First-principles data

With r2SCAN+rVV10, we obtain for C₈H₂I₃NO₄Pb (#144) a 2p orbital population per O atom (occupied states) of 4.7, a barycentre of the filled part of the O 2p band referenced to the valence band edge E_v of -4.03 eV, a 2p orbital population per N atom (occupied states) of 4.0, a barycentre of the filled part of the N 2p band referenced to the valence band edge E_v of -5.86 eV, a 1s orbital population per H atom (occupied states) of 0.5 and a barycentre of the filled part of the H 1s band referenced to the valence band edge E_v of -7.67 eV.
With r²SCAN, we obtain for double perovskite Ba₂NaIO₆ a magnetic moment of 0.00 μB per atom.